First-principles data

- TiPt9Ga2 in P4/mmm: r2SCAN meta-GGA DOS at EF 0.58 per eV per atom
- Yb3Si5 in P-62m: r2SCAN meta-GGA DOS at EF 0.86 per eV per atom
- CaYPt in P-62m: r2SCAN meta-GGA DOS at EF 1.04 per eV per atom
- Mg6Pd7Al16 in Fm-3m: r2SCAN meta-GGA DOS at EF 0.31 per eV per atom